Computed values

r²SCAN gives SrCu₂Ga (R3̄m, no. 166) a superconducting pairing gap of 0.063 meV, a London length λL of 41 nm, a coherence length in the superconducting state of 1700 nm, a phonon-enhanced Sommerfeld coefficient of 6.6 mJ/(K² mol of formula units), a spin-summed Fermi-level DOS of 0.48 per eV per atom and an ωp of 5.8 eV.
r²SCAN gives Y₃NiAl₃Ge₂ (P6̄2m, no. 189) a superconducting pairing gap of 0.060 meV, a London length λL of 73 nm, a coherence length in the superconducting state of 1000 nm, a phonon-enhanced Sommerfeld coefficient of 12 mJ/(K² mol of formula units), a spin-summed Fermi-level DOS of 0.42 per eV per atom and an ωp of 3.2 eV.
r²SCAN predicts that calcium-intercalated graphite (CaC₆) has a superconducting pairing gap of 2.1 meV, a superconducting gap spread of 62 %, a London length λL of 44 nm, a coherence length in the superconducting state of 47 nm, a phonon-enhanced Sommerfeld coefficient of 6.1 mJ/(K² mol of formula units) and a spin-summed Fermi-level DOS of 0.20 per eV per atom.
r²SCAN predicts that LaRhAs (I4₁md, no. 109) has a superconducting pairing gap of 0.29 meV, a superconducting gap spread of 26 %, a London length λL of 82 nm, a coherence length in the superconducting state of 180 nm, a phonon-enhanced Sommerfeld coefficient of 5.5 mJ/(K² mol of formula units) and a spin-summed Fermi-level DOS of 0.48 per eV per atom.
r²SCAN gives ScGe2 (I41/amd) a superconducting pairing gap of 0.26 meV, a superconducting gap spread of 35 %, a London length λL of 48 nm, a coherence length in the superconducting state of 350 nm, a phonon-enhanced Sommerfeld coefficient of 4.2 mJ/(K² mol of formula units) and a spin-summed Fermi-level DOS of 0.39 per eV per atom.
r²SCAN predicts that LaRh₂P₂ (P4/nmm, no. 129) has a superconducting pairing gap of 0.18 meV, a superconducting gap spread of 70 %, a London length λL of 73 nm, a coherence length in the superconducting state of 290 nm, a phonon-enhanced Sommerfeld coefficient of 8.7 mJ/(K² mol of formula units) and a spin-summed Fermi-level DOS of 0.50 per eV per atom.
r²SCAN predicts that ScRhIrSi₂ (I4̄m2, no. 119) has a superconducting pairing gap of 0.016 meV, a London length λL of 51 nm, a coherence length in the superconducting state of 5000 nm, a phonon-enhanced Sommerfeld coefficient of 6.8 mJ/(K² mol of formula units), a spin-summed Fermi-level DOS of 0.43 per eV per atom and an ωp of 4.5 eV.